Formula & Symmetry & Functional & Result \\
\hline
PbS & Pm-3m & HSE06 + SOC & σ/τ (undoped, 300 K) 120 ×10¹⁸ per Ω m s; σ/τ (undoped, 600 K) 120 ×10¹⁸ per Ω m s; σ/τ (undoped, 900 K) 130 ×10¹⁸ per Ω m s \\
YPtGe$_{2}$ & Immm, No. 71 & HSE06 + SOC & c-axis electrical conductivity per relaxation time σ/τ of the undoped material at 300 K 220 ×10¹⁸ per Ω m s; c-axis electrical conductivity per relaxation time σ/τ of the undoped material at 600 K 220 ×10¹⁸ per Ω m s; c-axis electrical conductivity per relaxation time σ/τ of the undoped material at 900 K 220 ×10¹⁸ per Ω m s \\